Calculated properties

Formula; Symmetry; Theory; Result
LiZn2ScO4; Aem2; PBEsol; "unit-cell volume 382.8 Å³; number of formula units Z 4"
Lu2InGaO6; P-3m1; MACE-MPA-0 (machine-learned potential); "volume of the conventional unit cell 136.2 Å³; number of atoms in the cell 10"